| Crystal | Functional | Remark | Result |
|---|---|---|---|
| amorphous Y₂O₃-SiO₂-Lu₂O₃-HfO₂ (molar ratio 29.7:31.9:15.2:23.2) | r2SCAN+rVV10 | a learned potential made the glass | harmonic vibrational heat capacity per unit mass at 500 K 0.437 J g⁻¹ K⁻¹; harmonic vibrational heat capacity per unit mass at 600 K 0.453 J g⁻¹ K⁻¹ |
| amorphous Ge₄₀Se₃₈Te₂₂ | r2SCAN+rVV10 | a learned potential made the glass | harmonic vibrational heat capacity per unit mass at 100 K 0.207 J g⁻¹ K⁻¹; harmonic vibrational heat capacity per unit mass at 150 K 0.243 J g⁻¹ K⁻¹; harmonic vibrational heat capacity per unit mass at 200 K 0.259 J g⁻¹ K⁻¹; harmonic vibrational heat capacity per unit mass at 250 K 0.268 J g⁻¹ K⁻¹; harmonic vibrational heat capacity per unit mass at 300 K 0.274 J g⁻¹ K⁻¹; harmonic vibrational heat capacity per unit mass at 400 K 0.279 J g⁻¹ K⁻¹ |
| amorphous Ta₂O₅-Al₂O₃-ZrO₂ (molar ratio 60.2:25:14.8) | r2SCAN+rVV10 | a learned potential made the glass | harmonic vibrational heat capacity per unit mass at 100 K 0.141 J g⁻¹ K⁻¹; harmonic vibrational heat capacity per unit mass at 150 K 0.210 J g⁻¹ K⁻¹; harmonic vibrational heat capacity per unit mass at 200 K 0.265 J g⁻¹ K⁻¹; harmonic vibrational heat capacity per unit mass at 250 K 0.308 J g⁻¹ K⁻¹; harmonic vibrational heat capacity per unit mass at 300 K 0.341 J g⁻¹ K⁻¹; harmonic vibrational heat capacity per unit mass at 400 K 0.385 J g⁻¹ K⁻¹ |
| amorphous Zn77W14Ga9 oxide | r2SCAN+rVV10 | a learned potential made the glass | harmonic vibrational heat capacity per unit mass at 100 K 0.212 J g⁻¹ K⁻¹; harmonic vibrational heat capacity per unit mass at 150 K 0.295 J g⁻¹ K⁻¹; harmonic vibrational heat capacity per unit mass at 200 K 0.358 J g⁻¹ K⁻¹; harmonic vibrational heat capacity per unit mass at 250 K 0.404 J g⁻¹ K⁻¹; harmonic vibrational heat capacity per unit mass at 300 K 0.437 J g⁻¹ K⁻¹; harmonic vibrational heat capacity per unit mass at 400 K 0.481 J g⁻¹ K⁻¹ |
| amorphous Ta₂O₅-ZrO₂ (molar ratio 52.7:47.3) | r2SCAN+rVV10 | a learned potential made the glass | harmonic vibrational heat capacity per unit mass at 500 K 0.386 J g⁻¹ K⁻¹; harmonic vibrational heat capacity per unit mass at 600 K 0.400 J g⁻¹ K⁻¹ |
| amorphous ZrO₂-Al₂O₃ (molar ratio 96.9:3.1) | r2SCAN+rVV10 | a learned potential made the glass | harmonic vibrational heat capacity per unit mass at 100 K 0.176 J g⁻¹ K⁻¹; harmonic vibrational heat capacity per unit mass at 150 K 0.281 J g⁻¹ K⁻¹; harmonic vibrational heat capacity per unit mass at 200 K 0.364 J g⁻¹ K⁻¹; harmonic vibrational heat capacity per unit mass at 250 K 0.425 J g⁻¹ K⁻¹; harmonic vibrational heat capacity per unit mass at 300 K 0.469 J g⁻¹ K⁻¹; harmonic vibrational heat capacity per unit mass at 400 K 0.524 J g⁻¹ K⁻¹ |
| amorphous Si61Al15Mg13B11 oxynitride with 61% N | r2SCAN+rVV10 | a learned potential made the glass | harmonic vibrational heat capacity per unit mass at 100 K 0.211 J g⁻¹ K⁻¹; harmonic vibrational heat capacity per unit mass at 150 K 0.374 J g⁻¹ K⁻¹; harmonic vibrational heat capacity per unit mass at 200 K 0.519 J g⁻¹ K⁻¹; harmonic vibrational heat capacity per unit mass at 250 K 0.643 J g⁻¹ K⁻¹; harmonic vibrational heat capacity per unit mass at 300 K 0.747 J g⁻¹ K⁻¹; harmonic vibrational heat capacity per unit mass at 400 K 0.902 J g⁻¹ K⁻¹ |
| amorphous Ge39Si17Se44 | r2SCAN+rVV10 | a learned potential made the glass | harmonic vibrational heat capacity per unit mass at 500 K 0.356 J g⁻¹ K⁻¹; harmonic vibrational heat capacity per unit mass at 600 K 0.360 J g⁻¹ K⁻¹ |